Computed values

With r²SCAN, we obtain for tetragonal In₅Mg₈Rh in I4̄, no. 82 a density of electronic states at εF of 0.34 per eV per atom.

With r²SCAN, we obtain for orthorhombic Ga₄MgPt₂Y in Amm2, no. 38 a colour parameter L* of 79, a color coordinate a* of -2, a CIELAB yellow-blue coordinate b* of 5 and a CIE 1976 a,b chroma of 5.

With GGA-PBEsol, we obtain for a neutral vacancy on the Si sublattice (site 3 of 4) in monoclinic PtSi₄Ti₃ in Pm, no. 6 (32-atom cell, from the pure elements) an energy of formation of 1.05 eV.

With r2SCAN+U, we obtain for tetragonal InMoO₆Sn in P4₂nm, no. 102 (at 300 K) a phonon frequency below which 50% of the heat is carried for a grain size of 100 nm of 103 cm^-1 and a phonon frequency below which 90% of the heat is carried for a grain size of 100 nm of 226 cm^-1.

Calculations on V12Zn3Al in Pmmm with r²SCAN yield a maximum ρλ over the transport axes of 25.6 ×10⁻¹⁶ Ω m².

Experiment gives Cu2ZnSiTe4 (I-42m) a band gap of 1.47 eV (tetragonal). Calculations on stannite Cu2ZnSiTe4 in I-42m with DD-RSH-CAM yield a computed bandgap of 1.21 eV.

Calculations on monoclinic bismuth phosphide in C2/m, no. 12 with r2SCAN+rVV10 yield an interband contribution to ε2 at 3 eV of 8.6 and an interband contribution to ε2 at 5 eV of 8.6.

Calculations on trigonal As₂BaLaPt₂ in P3̄m1, no. 164 with r²SCAN yield a colour parameter L* of 66, a color coordinate a* of 5, a CIELAB yellow-blue coordinate b* of 9 and a CIE 1976 a,b chroma of 11.